According to r2SCAN meta-GGA, the (100) surface plane of Pb₂MgWO₆ (Pa3̄) has a specific surface energy of 0.58 J m⁻².
According to HISS, the (110) surface plane of FeCoAl₂ (Fm3̄m) (slab thickness = 4.0 Å) (remark: doubtful: it includes the strain energy of another functional's geometry) has a specific surface energy of 1.11 J m⁻².
At the r2SCAN meta-GGA level, the (010) surface plane of Hf₃AuN (Cmcm) shows a specific surface energy of 2.17 J m⁻².
According to r2SCAN meta-GGA, the (010) surface plane of Ni₃Sn (Pmmn) (terminated by half a layer of Ni over NiSn) has a specific surface energy of 1.88 J m⁻².
At the DFT-LDA level, the (101̄0) surface plane of wurtzite CdTe (slab thickness = 11.9 Å) (remark: doubtful: it includes the strain energy of another functional's geometry) shows a specific surface energy of 0.30 J m⁻².
According to r2SCAN+rVV10, the (103) surface plane of Mo₂Tc (I4/mmm) has a specific surface energy of 3.22 J m⁻².
At the DFT (PBEsol) level, the (001) surface of BaAs2P (C2/m) (13.5 Å film) shows a specific surface energy of 0.72 J m⁻².
At the r2SCAN meta-GGA level, the (100) surface plane of CoScTe (F4̄3m) (spin-restricted) shows a specific surface energy of 1.47 J m⁻².
At the r2SCAN meta-GGA level, the (110) surface plane of CsCuWTe₄ (I4̄) shows a specific surface energy of 0.14 J m⁻².
At the r2SCAN meta-GGA level, the (110) surface plane of α-SrSiO₃ (C2/c) (terminated by half a layer of Sr over O) shows a specific surface energy of 0.86 J m⁻².
According to DFT-LDA, the (110) surface plane of Sr₂Ni₃ (Cmce) (slab thickness = 6.7 Å) has a specific surface energy of 1.53 J m⁻².
According to r2SCAN meta-GGA, the (112) surface plane of Hf₃ZrO₈ (P4̄m2) has a specific surface energy of 1.40 J m⁻².
According to r2SCAN meta-GGA, the (10-14) surface of Hf2Nb2C3 (R-3m) has a specific surface energy of 2.55 J m⁻².
According to r2SCAN+D4, the (101̄0) surface plane of CuAuO₂ (P6₃/mmc) (slab thickness = 10.3 Å) (remark: doubtful: it includes the strain energy of another functional's geometry) has a specific surface energy of 0.96 J m⁻².
At the r2SCAN+rVV10 level, the (132) surface of Cr2Se2S (P-1) shows a specific surface energy of 0.88 J m⁻².
According to r2SCAN+rVV10, the (101̄1) surface plane of RaTiS₃ (P6₃/mmc) has a specific surface energy of 0.61 J m⁻².
At the optPBE-vdW level, the (001) surface of Hf2CoNi6 (C2/m) (17.8 Å film) (remark: doubtful: it includes the strain energy of another functional's geometry) shows a specific surface energy of 2.28 J m⁻².
At the r2SCAN meta-GGA level, the (112̄0) surface plane of MgZn₃O₄ (P6₃mc) shows a specific surface energy of 1.23 J m⁻².
At the optB88-vdW level, the (010) surface plane of Ca₄AgCuN₂ (Amm2) (slab thickness = 8.8 Å) (remark: doubtful: it includes the strain energy of another functional's geometry) shows a specific surface energy of 1.20 J m⁻².
According to r2SCAN meta-GGA, the (101̄1) surface plane of VCr₂P₃ (P6₃/mcm) has a specific surface energy of 1.62 J m⁻².
According to r2SCAN+rVV10, the (111) surface plane of WSi₇Se₈S₇F (P1) (remark: may be polar) has a specific surface energy of 0.41 J m⁻².
According to DFT-LDA, the (111) surface plane of C15 TaCr₂ (spin-restricted) has a specific surface energy of 3.82 J m⁻².
At the r2SCAN+U level, the (111) surface plane of LaCuO₃ (C2/c) shows a specific surface energy of 0.77 J m⁻².
At the r2SCAN meta-GGA level, the (001) surface plane of KBaHgSb (P4/nmm) shows a specific surface energy of 0.37 J m⁻².